C7H3NO4Pb (P2_1/c), (1 0 -1) surface plane, outermost layer H (out of OH2), subsurface O (out of CO), CH, C, O, a half layer of Pb2C4, O, C (out of CO), C, OH (out of OH2) and N; r2SCAN+rVV10; tensile surface stress τ averaged over in-plane directions: 0.1 N/m
phosphorene on PtSe2; HSE06 with r2SCAN's spin-orbit shift; calculated Eg(PtSe2): 1.74 eV; calculated Eg(phosphorene): 1.55 eV
BaSrCa2Sb2O (I4mm); r2SCAN+rVV10; elastic constant C11: 93.5 GPa; elastic constant C12: 33.6 GPa; elastic constant C13: 23.6 GPa; elastic constant C33: 73.4 GPa; elastic constant C44: 24.6 GPa; elastic constant C66: 53.6 GPa
Na2FeRhO4 (P2/m); r2SCAN with spin–orbit coupling; local orbital moment on Rh with [1 0 −0.16] as the spin quantisation axis: -0.003 Bohr magnetons; orbital moment μL of Rh for b-axis magnetisation: -0.001 Bohr magnetons
V3Au2 (I4/mmm); r2SCAN; V 3d contribution to N(EF) in states per eV per V atom: 0.82; Au 5d contribution to N(EF) in states per eV per Au atom: 0.095
vanadium diphosphide (C2/m); r2SCAN; free-carrier plasma frequency: 1.19 eV; Fermi velocity vF (rms): 2.70 ×10⁵ m/s; product of resistivity and mean free path: 105 ×10⁻¹⁶ Ω m²; minimum plasma energy ħω_p: 0.93 eV; plasma frequency along the direction where it is highest: 1.60 eV; resistivity–mean free path product along the best axis: 74.9 ×10⁻¹⁶ Ω m²
C20H14O2 (P-1), H vacancy, site 2i at 0.46 0.85 0.29, in equilibrium with the phases into which the crystal would decompose; r2SCAN+rVV10 with HSE06 band edges; charge-state +1 formation energy (EF at the VB maximum): 0.91 eV; charge-state 0 formation energy (EF at the VB maximum): 1.86 eV; charge-state -1 formation energy (EF at the VB maximum): 5.00 eV
VCr3Mn4 (Pmmm); r2SCAN; net spin moment: 0.3 μB per atom
AuAlS2 (C2/c), +1.5% biaxial strain in the (001) plane; r2SCAN; lowest q = 0 optical phonon frequency ν_opt (minus sign if imaginary): 55.35 1/cm; mean electronic dielectric constant ε∞: 7.689; directionally averaged long-wavelength refractive index: 2.773
Mg11Ni4Ga9 (Cmmm); r2SCAN; Ni 3d contribution to N(EF) in states per eV per Ni atom: 0.46; Ga 4s contribution to N(EF) in states per eV per Ga atom: 0.082; Ga 4p contribution to N(EF) in states per eV per Ga atom: 0.50
MnTa4C2S4 (P2/m); r2SCAN; elastic constant C11: 273 GPa; elastic constant C12: 69.6 GPa; elastic constant C13: 65.7 GPa; elastic constant C22: 269 GPa; elastic constant C23: 65.7 GPa; elastic constant C33: 183 GPa
LiPrTiO4 (P4/nmm); r2SCAN; effective mass of holes in the a–b plane: 1.8 mₑ
a-Zr0.55Ta0.31Nb0.07Ti0.07O2.19; r2SCAN+rVV10 (remark: a learned potential made the glass); mean Born effective charge (BEC) on niobium atoms: 5.76 e; mean Born effective charge (BEC) on oxygen atoms: -2.54 e; mean Born effective charge (BEC) on tantalum atoms: 6.01 e; mean Born effective charge (BEC) on titanium atoms: 4.89 e; mean Born effective charge (BEC) on zirconium atoms: 5.42 e
ZrOTe (P4/nmm), N on Te's site, in the growth that favours it most; r2SCAN+rVV10 with HSE06 band edges; E_form (EF at midgap): 2.59 eV
HfZr2Cu (P4/mmm); PBEsol; cell parameter a: 3.137 Å; cell parameter along the c axis: 7.852 Å; theoretical density: 9.124 g/cm3; average nearest-neighbor distance ⟨dNN⟩: 2.897 Å
rhombohedral lanthanum gallate, at 300 K; r2SCAN; cubic-to-harmonic force ratio in percent at classical thermal displacements: 15; percent 4-phonon contribution to τ⁻¹ of heat-carrying phonons: 18; tunnelling contribution as a percentage of thermal conductivity: 16